Calculated properties

With HSE06, we obtain for Cs1 F6 Fe1 Li2 [I4mm] a band gap narrowing due to parallel spin alignment (HSE06) of 1.09 eV and a HSE06 band gap Eg for ferromagnetic ordering of 4.03 eV. With r²SCAN+rVV10, we obtain for K1 Sm1 Te2 [R-3m] (remark: 4f moments left out) a net magnetization of 0.0 μ_B/atom.